Simulation summary

TASK gives Ag$_3$CuZn$_4$Ge$_2$Si$_2$Te$_{12}$ (P1) a calculated excess of the least direct gap over the band gap in TASK of 0.03 eV.
TASK gives Ge$_2$SiAs$_3$ (C2/m) a calculated excess of the least direct gap over the band gap in TASK of 0.37 eV.
TASK predicts that Zr2MoO7 (P21/c) has a calculated excess of the least direct gap over the band gap in TASK of 0.01 eV.
TASK gives Ba4SrO5 (R-3m) a calculated excess of the least direct gap over the band gap in TASK of 0.00 eV.
TASK predicts that Ba$_2$Zn$_2$ClF$_7$ (P2$_1$/m) has a calculated excess of the least direct gap over the band gap in TASK of 0.00 eV.
TASK gives Rb2HgSnSe4 (I-42m) a calculated excess of the least direct gap over the band gap in TASK of 0.24 eV.
TASK predicts that InBO2 (R3c) has a calculated excess of the least direct gap over the band gap in TASK of 0.39 eV.
TASK gives Li$_2$Zn$_3$GeP$_4$ (I-42m) a calculated excess of the least direct gap over the band gap in TASK of 0.42 eV.
TASK predicts that Rb3K3NaMg7H8F13 (Pmm2) has a calculated excess of the least direct gap over the band gap in TASK of 0.64 eV.
TASK gives LaAgSe2 (P21/c) a calculated excess of the least direct gap over the band gap in TASK of 0.00 eV.